Calculated properties

Cu2HfSeS2 [P21/m] | DFT (PBEsol) | cell volume 235.6 Å³ | number of formula units Z 2
Pd-Zn compound PdZn2 [No. 12] | DFT (PBEsol) | cell volume 165.5 Å³ | number of atoms in the cell 12
Sn16MoGe15Si31As [No. 1] | r2SCAN meta-GGA | unit cell volume (64 atoms) 1548 Å³
Al4Ga2N3Sb3 [No. 156] | r2SCAN+rVV10 | conventional cell volume 210.2 Å³ | number of atoms in the cell 12
ThPtSi (thorium platinum silicide) [No. 109] | rev-vdW-DF2 | volume of the conventional unit cell (Z = 4) 254.6 Å³ | volume per atom 21.22 Å³
V-Sn compound V2Sn [No. 139] | HSEsol | cell volume 90.21 Å³ | number of formula units Z 2
TaSi2 (tantalum silicide) [No. 63] | r2SCAN meta-GGA | volume of the unit cell (Z = 4) 178.9 Å³
CaLaNi2O6 (calcium lanthanum nickel oxide) [No. 225] | DFT (PBEsol) | conventional cell volume (40 atoms) 419.2 Å³
BaBiF6 (barium bismuth fluoride) [No. 67] | DFT (PBEsol) | volume of the unit cell 516.8 Å³ | number of formula units Z 4
Hg4STe3 [No. 42] | r2SCAN+D3(BJ) | volume of the unit cell 1038 Å³ | number of formula units Z 4 | volume per atom 32.43 Å³
Co2Ag15O3 (cobalt silver oxide) [No. 164] | r2SCAN meta-GGA | unit-cell volume (Z = 1) 303.0 Å³
Rh-Pd compound RhPd8 [No. 139] | r2SCAN meta-GGA | unit-cell volume 267.2 Å³ | number of atoms in the cell 18 | volume per atom 14.84 Å³
Rb2CdSiTe4 [I-42m] | r2SCAN meta-GGA | volume of the unit cell (Z = 2) 575.9 Å³
Zr2CH [No. 156] | r2SCAN meta-GGA | unit cell volume 52.88 Å³ | number of atoms in the cell 4
Cs2RbCuF6 (cesium rubidium copper fluoride) [No. 225] | MACE-MPA-0 (machine-learned potential) | cell volume V 802.0 Å³ | number of atoms in the cell 40
Be3MgC4N8 [No. 23] | r2SCAN meta-GGA | cell volume 333.0 Å³ | number of formula units Z 2